PtTeSe/ZrSeS van der Waals heterostructure by r2SCAN+rVV10 with HSE06 band edges (remark: this method failed a lab check: barrier for holes) → hole barrier from the lower sheet into the upper -0.556 eV
NaCoO2 (P63mc) by r2SCAN+U → share of the heat-carrying phonons' scattering that is by four-phonon collisions at 300 K by the Boltzmann equation in r2SCAN+U 8.0 %